Task: estimate the r2SCAN result for Ba3CrN4 (space group Pnma).
Answer: 11 component of the elastic stiffness tensor in Voigt notation 152 GPa, 12 component of the elastic stiffness tensor in Voigt notation 59.6 GPa, 13 component of the elastic stiffness tensor in Voigt notation 51.6 GPa, 22 component of the elastic stiffness tensor in Voigt notation 86.3 GPa, 23 component of the elastic stiffness tensor in Voigt notation 62.7 GPa and 33 component of the elastic stiffness tensor in Voigt notation 117 GPa

Task: estimate the optB86b-vdW result for Co1 Ni2 Pt3(100) (space group C2/m, No. 12) (12.9 Å thick film).
Answer: magnetic moment 0.71 μB per atom

Q: What does r2SCAN+rVV10 give for CrNbS5 (space group P21/m) (at 600 K) (remark: metallic, and in good metals electrons carry most of the heat; the lattice part leaves out scattering by electrons, so may be too high)?
A: The κL along a is 1.5 W m-1 K-1, the lattice thermal conductivity along the b axis is 7.3 W m-1 K-1 and the phonon thermal conductivity parallel to c is 2.8 W m-1 K-1.

Q: What does r2SCAN+U give for Mn6 O12 V1 (space group R-3, No. 148)?
A: The product of resistivity and electron mean free path along the least favourable axis is 63.2 ×10⁻¹⁶ Ω m² and the current spin polarization is 100 %.

Task: estimate the r2SCAN+U result for Fe1 In3 O6 (space group Ia-3, No. 206).
Answer: bulk modulus B 174 GPa

Q: What does r2SCAN give for Mg2 Mn1 S6 Ti2 (space group C2/m, No. 12)?
A: The magnetic moment is 0.00 μB per atom.

Task: estimate the r2SCAN result for B4 Mg1 Mn1 (space group P6/mmm, No. 191).
Answer: magnetic moment 0.00 μB per atom

Task: estimate the r2SCAN result for orthorhombic distrontium silicide (300 K).
Answer: phonon frequency below which 50% of the heat is carried 41 cm⁻¹ and phonon frequency below which 90% of the heat is carried 118 cm⁻¹

Q: What does r2SCAN give for Co1 Ni3 Zn1 (space group P2_1/m, No. 11)?
A: The Co 3d contribution to N(EF) in states per eV per Co atom is 1.05, the Ni 3d contribution to N(EF) in states per eV per Ni atom is 0.95 and the Zn 3d contribution to N(EF) in states per eV per Zn atom is 0.020.

Task: estimate the r2SCAN result for Li4ScOsO6 (space group C2).
Answer: hole effective mass at 8 degrees from the crystallographic a direction 4.0 m_0, hole effective mass along b 7.5 m_0 and hole effective mass at 8° from the normal to the ab plane 7.8 m_0

Task: estimate the r2SCAN result for LiCl (space group P63mc).
Answer: ΔE (rock salt − this phase) -1 meV/atom

Q: What does r2SCAN give for Br1 Cl3 In2 Se1 (space group Fmm2, No. 42) (remark: doubtful)?
A: The average electron effective mass is 0.81 m_0.

Q: What does r2SCAN give for Au4 Pd1 Sr1(21-31) (space group P-6m2, No. 187)?
A: The surface formation energy is 1.01 J m-2.

Task: estimate the PBEsol result for digallium pentatelluride (Ga2Te5) (space group I4/m, No. 87) (+3% uniaxial deformation along [100], cell otherwise fixed).
Answer: strain energy 3.555 meV/atom and uniaxial stress (tension positive) 1.271 GPa

Task: estimate the r2SCAN shifted to the HSE06 gap result for barium chromate(VI) (BaCrO4) (space group Cmcm, No. 63).
Answer: refractive index at 589 nm for light polarized along a 1.95, refractive index nb at 589 nm 2.03 and index of refraction for c-polarized light (589 nm) 1.95
Experimentally, BaCrO4 (hashemite, Pnma) has a refractive index of 1.96 (at 589 nm, orthorhombic).

Task: estimate the r2SCAN with HSE06 band edges result for Si incorporated on the Ga sublattice in Ga1 S5 Sc1 Sr2 (space group Cmc2_1, No. 36) (growth conditions giving the lowest defect formation energy).
Answer: E_f(q = +1, EF = E_VBM) -1.38 eV and E_f(q = 0, EF = E_VBM) 1.02 eV